DFT results

| formula | symmetry | method | result |
|---|---|---|---|
| sodium oxide (Na2O) | Pn-3m | MACE-MPA-0 (machine-learned potential) | volume of the unit cell 126.7 Å³; number of atoms in the cell 6 |
| Pb2PoSe | P4/mmm | r²SCAN+rVV10 | volume of the unit cell 131.4 Å³; number of formula units Z 1 |
| CsBSe3 | P21/c | r²SCAN+rVV10 | volume of the unit cell 564.8 Å³; number of formula units Z 4 |
| SnCdSe2 | R-3m | DFT-LDA | volume of the unit cell (hexagonal axes, 12 atoms) 282.4 Å³; volume per atom 23.54 Å³ |
| NiCa2Sr2O5 | C2/m | r²SCAN+U | volume of the unit cell (20 atoms) 282.4 Å³; volume per atom 14.12 Å³ |
| tetragonal V2O5P | - | r²SCAN+U | volume of the unit cell (Z = 4) 361.0 Å³ |
| HfBaN2 | I-42d | GGA-PBEsol | volume of the unit cell (Z = 4) 299.3 Å³; volume per atom 18.71 Å³ |
| calcium nitride hydride (Ca2NH) | P-3m1 | vdW-DF2 | volume of the unit cell 68.52 Å³; number of atoms in the cell 4; volume per atom 17.13 Å³ |
| LaYCu2Ge2 | P-3m1 | HSE | volume of the unit cell (Z = 1) 123.6 Å³ |
| YCaSe2 | R-3m | rVV10 | volume of the unit cell (hexagonal axes, 12 atoms) 304.1 Å³; volume per atom 25.35 Å³ |
| CoZnF6 | R-3 | r²SCAN | volume of the unit cell (hexagonal axes, 24 atoms) 287.5 Å³; volume per atom 11.98 Å³ |
| Mn3ScBa2O8 | P4/mmm | PBE+U | volume of the unit cell (Z = 1) 179.6 Å³ |
| AlIn2Se4 | P-421m | PET-OMat-S (machine-learned potential) | volume of the unit cell 421.7 Å³; number of atoms in the cell 14 |
| ferroelectric LiNbO3 | R3c | DFT-LDA | volume of the unit cell (hexagonal axes, Z = 6) 304.6 Å³ |
| NaTeO3F | P21/c | r²SCAN+rVV10 | volume of the unit cell (Z = 4) 326.2 Å³ |
| W4Sc9O26 | C2/m | r²SCAN+U | volume of the unit cell 914.9 Å³; number of atoms in the cell 78; volume per atom 11.73 Å³ |
| Ni6TiZr | Cmmm | vdW-DF | volume of the unit cell 207.1 Å³; number of formula units Z 2 |
| omega-phase titanium | - | GGA-PBEsol | volume of the unit cell 49.42 Å³; number of atoms in the cell 3; volume per atom 16.47 Å³ |
| silica (SiO2) | I41/amd | non-SCC DFTB (tight binding) | volume of the unit cell 98.16 Å³; number of atoms in the cell 12; volume per atom 8.180 Å³ |
| Li2Co3O6 | C2/m | r²SCAN+U | volume of the unit cell (22 atoms) 192.7 Å³ |
| KCsSb2STe2Se | P1 | PET-MAD-S 1.6 (machine-learned potential) | volume of the unit cell 320.5 Å³; number of formula units Z 1; volume per atom 40.06 Å³ |
| PuNiCs2O6 | P-3m1 | r²SCAN+U | volume of the unit cell (Z = 1) 193.6 Å³ |
| Al2Ni2Si | P3m1 | r²SCAN | volume of the unit cell (Z = 1) 64.50 Å³; volume per atom 12.90 Å³ |
| RbBa3Ca12Nb16O48 | Pm | r²SCAN | volume of the unit cell 1014 Å³; number of formula units Z 1; volume per atom 12.67 Å³ |